Computed values

| crystal | space group | theory | result |
|---|---|---|---|
| rhombohedral GeSb2Se4 | R-3m | r²SCAN+rVV10 | me* 0.19 m0 |
| tetragonal YFeCoSi2 | I-4m2 | r2SCAN meta-GGA | ΔHf -0.65 eV atom⁻¹ |